[r²SCAN+rVV10 shifted to the HSE06 gap] beta-gallium monosulfide: calculated absorption edge offset above Eg = 0.61 eV, threshold energy for direct absorption of 10 per micrometer = 4.02 eV, α_direct at λ = 589 nm = 0.00 per μm, maximum theoretical PV efficiency for a 0.5-micrometer-thick absorber (direct absorption only) = 4.2 %
[r²SCAN shifted to the HSE06 gap] Cu2HfSe3 [C2/m]: calculated absorption edge offset above Eg = 0.36 eV, threshold energy for direct absorption of 10 per micrometer = 2.30 eV, α_direct at λ = 589 nm = 7.5 per μm, maximum theoretical PV efficiency for a 0.5-micrometer-thick absorber (direct absorption only) = 22.1 %